First-principles data

Task: estimate the r²SCAN result for Ca₉In₄N in #87.
Answer: Im ε_inter at ħω = 0.5 eV 40, Im ε_inter at ħω = 0.75 eV 39, Im ε_inter at ħω = 1 eV 33, Im ε_inter at ħω = 1.25 eV 19, Im ε_inter at ħω = 1.5 eV 16 and Im ε_inter at ħω = 2 eV 8.1

Task: estimate the r²SCAN result for a self-trapped electron polaron in BaGeF₆ in #166.
Answer: stabilisation energy of the self-trapped state 1.64 eV, energy level below the conduction band minimum 4.24 eV, distortion energy E_dist 2.60 eV and hopping energy barrier E_hop 0.99 eV